First-principles data

Within DFT-PBEsol, SnNi2Hf (space group Fm-3m) (at the lattice parameters of TiNi2Sn) is found to have a mean density of states in a window of roughly ±0.2 eV centred on EF of 0.481 states/eV per atom, a Fermi-surface average of vF of 4.215 10⁵ m/s, a shear modulus (VRH average) of 72.51 GPa, a modulus of elasticity (Hill average) of 197.7 GPa, an elastic stiffness coefficient c11 of 291.0 GPa and an elastic stiffness coefficient c12 of 215.5 GPa.
Within DFT-r2SCAN, Mg2YbAs2 (space group P-3m1) is found to have a net magnetization of 0.00 μ_B/atom.
Within DFT-PBE, TaKN2 (space group Pna21) is found to have a formation energy of -0.93 eV atom⁻¹.
TcZnCu2O6 (space group P-1) was studied in DFT-r2SCAN, where its ρ_calc equals 5.96 g cm⁻³, its E_compound − E_competing phases equals 76 meV per atom and its cohesive energy of the solid equals 4.43 eV atom⁻¹.
Within DFT-PBE, LiNa2As (space group Cmcm) is found to have a net magnetization of 0.00 μ_B/atom.
WNbRbO6 (space group P41) was studied in DFT-r2SCAN, where its net magnetization equals 0.00 μ_B/atom.
Within DFT-r2SCAN, W2CaO6 (space group R32) is found to have a Fermi velocity (RMS average) of 8.09 10⁵ m/s.
ordered Cs0.75K0.25Au (space group Im-3m) was studied in r2SCAN+rVV10, where its cell volume per atom equals 35.2 Å³ per atom.
Within r2SCAN+rVV10, LiSbS2 (space group Cc) is found to have a calculated bandgap of 0.29 eV.
selenium oxybromide (SeOBr2) (space group C2/c) was studied in r2SCAN+D4, where its ρ_calc equals 3.81 g cm⁻³ and its E_compound − E_competing phases equals 14 meV per atom. Experiment gives SeOBr2 (phase not stated) a density of 3.38 g/cm³ (298 K).
Within DFT-r2SCAN, fcc thorium (non-spin-polarized) is found to have a ρ_calc of 12.04 g cm⁻³, a cohesive energy of the solid of 5.94 eV atom⁻¹ and a DOS at EF of 1.16 per eV per atom. Experimentally, Th (fcc, Fm-3m) has a cohesive energy of 136.6 kcal/mol, or 5.924 eV per atom (heat of sublimation). Experimentally, Th (α, face-centred cubic, Fm-3m) has a density of 11.72 g/cm³ (298 K).
Rh2BaGe2 (space group I4/mmm) was studied in r2SCAN+rVV10, where its ρ_calc equals 7.73 g cm⁻³, its E_compound − E_competing phases equals -101 meV per atom, its cohesive energy of the solid equals 5.22 eV atom⁻¹ and its DOS at EF equals 0.22 per eV per atom.
Within DFT-PBEsol, calcite CaCO3 (space group R-3c) (at 10 GPa) is found to have a hole eff. mass (directional harmonic avg.) of 2.241 m₀.
Within r2SCAN+rVV10, alpha-TiNBr (space group Pmmn) is found to have an electron effective mass m* of 0.42 m₀.
GdPdAuIn (space group R-3m) was studied in DFT-r2SCAN, where its net magnetization equals 0.00 μ_B/atom.
AlIn2N3 (space group I-4m2) (+1.2% [001] uniaxial strain) was studied in PET-OMat-S (machine-learned potential), where its cell volume per atom equals 14.1 Å³ per atom.